First-principles data

self-consistent phonons (a learned potential corrected by PBEsol, on DFT's structure as the potential relaxed it when warm) predicts that SmSF (space group P4/nmm) has an onset temperature of dynamic stability by SCPH using a PBEsol-corrected machine-learning potential of 0.0 K, a static frequency ω of the lowest-lying unit-cell-doubling phonon at T = 300 K by SCPH on a PBEsol-corrected potential of 59 cm^-1, a static frequency of the lowest zone-centre optic mode at 300 K from SCPH using a potential corrected to PBEsol of 87 cm^-1, a minimum static SCPH frequency in the superlattice at 300 K with a PBEsol-corrected potential of 59 cm^-1, a phonon entropy Sph (300 K, SCPH, PBEsol-corrected machine-learning force field) of 83.1 J/(mol K) and a lattice vibrational contribution to the free energy at 300 K within SCPH on a PBEsol-corrected potential of -1.3 meV atom⁻¹.
self-consistent phonons (a learned potential corrected by PBEsol, on DFT's structure as the potential relaxed it when warm) predicts that Cs2SeCl6 (space group Fm-3m) has an onset temperature of dynamic stability by SCPH using a PBEsol-corrected machine-learning potential of 0.0 K, a static frequency ω of the lowest-lying unit-cell-doubling phonon at T = 300 K by SCPH on a PBEsol-corrected potential of 24 cm^-1, a static frequency of the lowest zone-centre optic mode at 300 K from SCPH using a potential corrected to PBEsol of 44 cm^-1, a minimum static SCPH frequency in the superlattice at 300 K with a PBEsol-corrected potential of 20 cm^-1, a phonon entropy Sph (300 K, SCPH, PBEsol-corrected machine-learning force field) of 394.2 J/(mol K) and a lattice vibrational contribution to the free energy at 300 K within SCPH on a PBEsol-corrected potential of -55.5 meV atom⁻¹.
self-consistent phonons (a learned potential corrected by PBEsol, on DFT's structure as the potential relaxed it when warm) predicts that Cs2NiF6 (space group Fm-3m) has an onset temperature of dynamic stability by SCPH using a PBEsol-corrected machine-learning potential of 0.0 K, a static frequency ω of the lowest-lying unit-cell-doubling phonon at T = 300 K by SCPH on a PBEsol-corrected potential of 31 cm^-1, a static frequency of the lowest zone-centre optic mode at 300 K from SCPH using a potential corrected to PBEsol of 57 cm^-1, a minimum static SCPH frequency in the superlattice at 300 K with a PBEsol-corrected potential of 22 cm^-1, a phonon entropy Sph (300 K, SCPH, PBEsol-corrected machine-learning force field) of 285.3 J/(mol K) and a lattice vibrational contribution to the free energy at 300 K within SCPH on a PBEsol-corrected potential of -7.5 meV atom⁻¹.